Crystal  Symmetry  Theory  E_f [eV/atom]
Zn₅Se₄S  No. 160  r2SCAN+rVV10  -0.85